{"formula": "Y3Ga3AlGe2", "sg": "P-62m, No. 189", "xc": "r²SCAN", "colour CIELAB (L*)": 80, "colour CIELAB (a*)": 2, "colour CIELAB (b*)": 0.00, "colour CIELAB (C*)": 2}